r2SCAN+U run on MnCrTi3(PO4)6 (P1) finished: logarithmic derivative of the magnetic moment with respect to volume = 0.37, inverse volume compressibility = 111 GPa
DFT (r2SCAN) run on YCoNi2Ga4 (#166) finished: logarithmic derivative of the magnetic moment with respect to volume = 1.20, inverse volume compressibility = 114 GPa
r2SCAN+rVV10 run on Y4Bi3 (I-43d) finished: logarithmic derivative of the magnetic moment with respect to volume = 0.62, inverse volume compressibility = 63.2 GPa
DFT (r2SCAN) run on VRh2Al3 (#123) finished: logarithmic derivative of the magnetic moment with respect to volume = 1.46, inverse volume compressibility = 171 GPa
DFT (r2SCAN) run on Ca2RhTiO6 (#14) finished: logarithmic derivative of the magnetic moment with respect to volume = 0.16, inverse volume compressibility = 191 GPa
DFT (r2SCAN) run on Co2NiRhAl4 (R-3m) finished: logarithmic derivative of the magnetic moment with respect to volume = 1.54, inverse volume compressibility = 176 GPa
DFT (r2SCAN) run on MnIr2Ga4 (#166) finished: logarithmic derivative of the magnetic moment with respect to volume = 0.69, inverse volume compressibility = 164 GPa
DFT (r2SCAN) run on Mn4FeZnN2 (#187) finished: logarithmic derivative of the magnetic moment with respect to volume = 1.07, inverse volume compressibility = 106 GPa
DFT (r2SCAN) run on CoPt6In (#123) finished: logarithmic derivative of the magnetic moment with respect to volume = 0.60, inverse volume compressibility = 228 GPa
DFT (r2SCAN) run on Ti2Fe2RhIrGa2 (P-4m2) finished: logarithmic derivative of the magnetic moment with respect to volume = 9.70, inverse volume compressibility = 211 GPa
r2SCAN+U run on MgCo2(PO4)2F2 (#2) finished: logarithmic derivative of the magnetic moment with respect to volume = 0.00, inverse volume compressibility = 92.1 GPa
DFT (r2SCAN) run on HoCo3Cu2 (#191) (remark: 4f moments left out) finished: logarithmic derivative of the magnetic moment with respect to volume = 0.77, inverse volume compressibility = 131 GPa